DFT results

* Nb<sub>2</sub>Zr<sub>2</sub>HfN<sub>5</sub> (R3m, No. 160): PBEsol volume of the conventional unit cell (hexagonal axes, Z = 3) 334.9 Å³, volume per atom 11.16 Å³
* Cu2Ga2Se3S (C2): r²SCAN cell volume V 335.4 Å³, number of formula units Z 2